Simulation summary

compound	symmetry	method	result
cubic AlPb$_2$PS$_6$	Fm$\bar{3}$m, no. 225	PET-MAD-S 1.6 (machine-learned potential)	cell volume V 809.5 Å³; number of formula units Z 4
BaBiCuS2Se	Cmcm	PET-OMat-S (machine-learned potential)	cell volume V (Z = 4) 624.2 Å³
trigonal CaMgTeSO$_8$	P3m1, no. 156	MACE-MPA-0+D3(BJ) (machine-learned potential)	cell volume V 170.6 Å³; number of atoms in the cell 12
orthorhombic Sc$_5$Si$_2$Te$_2$	Cmce, no. 64	r²SCAN	cell volume V 771.8 Å³; number of formula units Z 4
tetragonal LiYS$_2$	I4$_1$/amd, no. 141	HSE	cell volume V (16 atoms) 327.4 Å³
rhombohedral PdAlO$_2$	R$\bar{3}$m, no. 166	SevenNet-0 (machine-learned potential)	cell volume V (hexagonal axes, Z = 3) 129.5 Å³; volume per atom 10.79 Å³
tetragonal CdIn$_2$SnP$_4$	I$\bar{4}$, no. 82	r²SCAN	cell volume V (Z = 2) 409.9 Å³; volume per atom 25.62 Å³
monoclinic Li$_2$InGaSe$_2$Te$_2$	C2, no. 5	PET-OMAD-S+D3(BJ) (machine-learned potential)	cell volume V 416.7 Å³; number of atoms in the cell 16
orthorhombic ZnCd$_3$S$_3$Se	Amm2, no. 38	GGA-PBE	cell volume V 405.6 Å³; number of formula units Z 2
La2S2HF	Pmmn	PET-MAD-S 1.6+D3(BJ) (machine-learned potential)	cell volume V 223.4 Å³; number of atoms in the cell 12; volume per atom 18.62 Å³
hexagonal Zr$_6$FeBi$_2$	P$\bar{6}$2m, no. 189	r²SCAN	cell volume V 198.7 Å³; number of formula units Z 1
tetragonal BaIrNiSi$_2$	I$\bar{4}$m2, no. 119	r²SCAN	cell volume V 201.4 Å³; number of atoms in the cell 10
monoclinic Na$_2$Lu$_4$Si$_8$PN$_{17}$	Cm, no. 8	r²SCAN	cell volume V (Z = 2) 754.6 Å³
E-phase TiNiSi	-	PET-MAD-S 1.6 (machine-learned potential)	cell volume V 156.2 Å³; number of atoms in the cell 12
monoclinic Mg$_3$BiI$_3$	Pm, no. 6	PET-OMat-S (machine-learned potential)	cell volume V 296.8 Å³; number of atoms in the cell 7
rhombohedral RaGe$_3$	R$\bar{3}$m, no. 166	r2SCAN+rVV10	cell volume V (hexagonal axes) 661.4 Å³; number of formula units Z 6
ZrNbO2	P-6	GGA-PBE	cell volume V (12 atoms) 148.9 Å³; volume per atom 12.41 Å³
tetragonal Rb$_2$IBr	P4/mmm, no. 123	GGA-PBE	cell volume V 192.9 Å³; number of formula units Z 1; volume per atom 48.23 Å³
rhombohedral Ge$_3$Sc$_2$Se$_2$Te$_4$	R3m, no. 160	r2SCAN+rVV10	cell volume V (hexagonal axes, 33 atoms) 884.6 Å³; volume per atom 26.81 Å³
ZrPd5	Cmmm	DFT-LDA	cell volume V 179.7 Å³; number of atoms in the cell 12; volume per atom 14.98 Å³
monoclinic In$_2$SnBi$_2$	C2/m, no. 12	r2SCAN+rVV10	cell volume V (20 atoms) 582.4 Å³
cubic CsTlBr$_3$	Pm$\bar{3}$m, no. 221	GGA-PBE	cell volume V 202.1 Å³; number of formula units Z 1
CsCuO	Cmcm	r²SCAN	cell volume V 313.2 Å³; number of atoms in the cell 12
YCoC2	Amm2	r²SCAN	cell volume V (8 atoms) 95.58 Å³